r²SCAN predicts that YZr₂Rh₂Pt (I4/mmm, no. 139) has a volume of the unit cell (Z = 4) of 456.8 Å³ and a volume per atom of 19.03 Å³. PBE gives YAl₃N₄ (Cm, no. 8) a volume of the unit cell of 199.0 Å³ and a number of atoms in the cell of 16. HSE12 predicts that PdGaO₂ (R3̄m, no. 166) has a volume of the unit cell (hexagonal axes) of 134.0 Å³ and a number of atoms in the cell of 12. r²SCAN gives Li₇PbSi₂ (R3m, no. 160) a volume of the unit cell (hexagonal axes, Z = 3) of 522.3 Å³. EAM (force field) predicts that Ni3Ag5 (Cmmm) has a volume of the unit cell (16 atoms) of 243.7 Å³ and a volume per atom of 15.23 Å³. r2SCAN+rVV10 gives ordered AgTe₀.₅S₁.₅ (P6₃cm, no. 185) a volume of the unit cell (12 atoms) of 256.2 Å³. PBEsol predicts that GaIn₃O₆ (Cm, no. 8) has a volume of the unit cell of 253.1 Å³ and a number of formula units Z of 2. PBEsol gives V₂Co (I4/mcm, no. 140) a volume of the unit cell (Z = 4) of 146.4 Å³.